Computed values

At the r²SCAN+DMFT at 600 K with a fixed double counting, paramagnetic level, NiPd11Tl4H3 (space group P4mm, tetragonal) shows a correlation-induced mass enhancement calculated with DMFT of 1.20, a Sommerfeld coefficient γ per formula unit from DMFT of 9.4 mJ/(mol K²), a maximum instantaneous local moment along a single axis (DMFT) of 0.96 μB and a largest PM-state long-lived site magnetic moment along one axis calculated with DMFT of 0.16 μB.
At the PBEsol+DMFT at 600 K, paramagnetic level, technetium trioxide (TcO3) (space group Pm-3m, cubic) shows a correlation-induced mass enhancement calculated with DMFT of 1.11, a Sommerfeld coefficient γ per formula unit from DMFT of 2.8 mJ/(mol K²), a maximum instantaneous local moment along a single axis (DMFT) of 1.68 μB, a largest PM-state long-lived site magnetic moment along one axis calculated with DMFT of 0.09 μB and a DMFT bandgap Eg in the PM phase of 0.0 eV.